DFT (r2SCAN) predicts that Al₁₂PdSc₃ (P4/mmm) has a compression modulus of 99 GPa.

DFT (r2SCAN) predicts that RhNbHf₂ (P4/mmm) has a compression modulus of 156 GPa.

DFT (r2SCAN) predicts that Rh₂Ca₃Ge₃O₁₂ garnet has a compression modulus of 146 GPa.

DFT (r2SCAN) predicts that VNbO₅ (P4₂/m) has a compression modulus of 61 GPa.

DFT (r2SCAN) gives Ga₂Pd (Fm3̄m) a compression modulus of 111 GPa.

DFT (r2SCAN) gives Al₅InCaBa₄ (P6̄m2) a compression modulus of 30 GPa.

DFT (r2SCAN) predicts that AlAg₂PdSc₄ (R3̄m) has a compression modulus of 94 GPa.

GFN1-xTB (tight binding) gives B₂NP (P4̄m2) a compression modulus of 241 GPa.

DFT (r2SCAN) gives Zn₃PdZr₄ (P4/mmm) a compression modulus of 121 GPa.

DFT (r2SCAN) gives YAuAl4Ge2 (R-3m) a compression modulus of 92 GPa.

DFT (r2SCAN) predicts that SnRhCoTi (F4̄3m) has a compression modulus of 181 GPa.

DFT (r2SCAN) predicts that Fe₂ThP₂ (P3₂21) has a compression modulus of 141 GPa.

r2SCAN+rVV10 gives BiInLa₂ (Cmcm) a compression modulus of 50 GPa.

r2SCAN+U predicts that WLaSrBaO₆ (P1̄) has a compression modulus of 129 GPa.

DFT (r2SCAN) predicts that MgPd4P2 (Cmmm) has a compression modulus of 142 GPa.

DFT (r2SCAN) predicts that CuAg₂SbTe₄ (I4̄2m) has a compression modulus of 46 GPa.

DFT (r2SCAN) gives Ni₄SrC₂ (Cmmm) a compression modulus of 116 GPa.

DFT-PBEsol gives Ca₆SeTeS₄ (C2) a compression modulus of 55 GPa.

DFT (r2SCAN) predicts that GaSc₃O (C2/c) has a compression modulus of 90 GPa.

DFT-PBEsol predicts that Ta2NbN3 (P63/mmc) has a compression modulus of 345 GPa.

r2SCAN+rVV10 predicts that C₁₀H₁₄N₂O₈P₂Zn₂ (P2₁/c) has a compression modulus of 23 GPa.

DFT (r2SCAN) gives InAuPdZr (F4̄3m) a compression modulus of 146 GPa.

DFT (r2SCAN) gives AlZrMg (P6̄2m) a compression modulus of 86 GPa.

DFT-PBEsol gives MgCd3SSe3 (P3m1) a compression modulus of 53 GPa.